Calculated properties

Fe21O23 [P1, no. 1] by r2SCAN+U → bulk modulus 161 GPa
Nb11Ni [Immm, no. 71] by SevenNet-0 (machine-learned potential) → bulk modulus 178 GPa
HfCu3 [Pmmn, no. 59] by r2SCAN → bulk modulus 155 GPa
CsKNaP [P-3m1] by PET-OMat-S (machine-learned potential) (remark: doubtful: it relaxed to a cell whose proportions differ from the given one's by over 8%) → bulk modulus 7 GPa
Ta2Pd9Zn [P4/mmm] by r2SCAN → bulk modulus 202 GPa
TiTaFe4 [P-3m1, no. 164] by r2SCAN → bulk modulus 165 GPa
LaY2Si4 [Immm, no. 71] by r2SCAN → bulk modulus 92 GPa
GeAsTe3 [P21/m] by r2SCAN+rVV10 → bulk modulus 34 GPa
B2 ZrCu by r2SCAN → bulk modulus 126 GPa [lab value: ZrCu (amorphous): bulk modulus 101.2 GPa (metallic glass)]
Nd7B8C8Te2SeS2 [P1] by r2SCAN+rVV10 → bulk modulus 117 GPa
NiIrCu2 [C2/m, no. 12] by r2SCAN → bulk modulus 227 GPa
Mg14MnBi [P-6m2, no. 187] by r2SCAN → bulk modulus 41 GPa